DFT results

| Formula | Symmetry | System | Theory | Defect formation energy without geometry optimisation [eV] |
|---|---|---|---|---|
| orthorhombic CePtGe (cerium platinum germanide) | Pmmn | neutral cerium-site vacancy (V$_{\mathrm{Ce}}$), Wyckoff position 2a at (0.25, 0.25, 0.2), Ce-rich limit | r2SCAN | 4.31 |